Formula & Space group & Method & Result \\
\hline
cubic Ag$_3$PO$_4$ & - & rVV10 & unit cell volume 225.6 Å³; number of formula units Z 2 \\
trigonal SnHgSe$_2$ & P3m1 & rev-vdW-DF2 & conventional cell volume 250.3 Å³; number of formula units Z 2; volume per atom 31.29 Å³ \\